A15 Mo3Os was studied in DFT (PBE), where its net magnetic moment per f.u. equals 0.00 Bohr magnetons.

Ba3Cu2F4Se2 [I4/mmm, #139] was studied in HSE06 hybrid DFT, where its magnetic moment per formula unit equals 0.00 μB.

Cl6ReSn [P-3, #147] was studied in r2SCAN+rVV10, where its net moment equals 0.00 μB/formula unit.

Fe11Ni9Si12 [Amm2] was studied in r2SCAN meta-GGA, where its net magnetic moment equals 0.00 μB/formula unit.

Within PBE+U, F8Mn3Zn [P2/m, #10] (remark: another spin order may be lower) is found to have a total spin moment per formula unit of 15.0 μB.

Within r2SCAN+U, Sr2CoMoO6 [C2/m] is found to have a magnetic moment of 0.00 μB/formula unit.

ZnH2 [I-42d] was studied in r2SCAN meta-GGA, where its magnetic moment equals 0.00 μB per formula unit.

BCuS [R3m, #160] was studied in r2SCAN+D4, where its magnetic moment per formula unit equals 0.00 μB.

CrO2V [R-3m, #166] was studied in AM05 (remark: not the ground state), where its total spin moment per formula unit equals 3.18 μB.

Within r2SCAN meta-GGA, Cr2MgO6Zn [R3, #146] (remark: another spin order may be lower) is found to have a net magnetic moment of 4.0 μB per formula unit.

AlFe8 [I4/mmm, #139] was studied in r2SCAN meta-GGA, where its net moment per formula unit equals 20.6 μB.

Within r2SCAN meta-GGA, GdAg2In [Fm-3m] is found to have a magnetic moment per formula unit of 0.00 μB.